Task: estimate the r2SCAN + spin-orbit coupling result for Zr3Fe7Co2 (R-3m).
Answer: orbital moment of Co for c-axis magnetisation 0.097 μB and cobalt orbital moment m_orb for S ∥ a 0.087 μB

Task: estimate the HSE06+D3 result for GeCl2Br2 (C2/c) (at 6 GPa).
Answer: calculated bandgap 4.44 eV